First-principles data

YZrCu (space group C2/m) by r²SCAN => width of the photon-energy range with hyperbolic dispersion 0.00 eV, average interband ε₂ between 800 and 2500 nm 44
Sr3Pd4Sb4 (space group Immm) by r2SCAN+rVV10 => width of the photon-energy range with hyperbolic dispersion 0.00 eV, average interband ε₂ between 800 and 2500 nm 19
Cu2Ga2Al (space group Pmmn) by r²SCAN => width of the photon-energy range with hyperbolic dispersion 0.00 eV, average interband ε₂ between 800 and 2500 nm 43
BaMg2Rh (space group Cmcm) by r²SCAN => width of the photon-energy range with hyperbolic dispersion 0.00 eV, average interband ε₂ between 800 and 2500 nm 28
La3Al4Si4 (space group Immm) by r²SCAN => width of the photon-energy range with hyperbolic dispersion 0.00 eV, average interband ε₂ between 800 and 2500 nm 48
Y2MgN (space group P63/mmc) by r²SCAN => width of the photon-energy range with hyperbolic dispersion 0.00 eV, average interband ε₂ between 800 and 2500 nm 39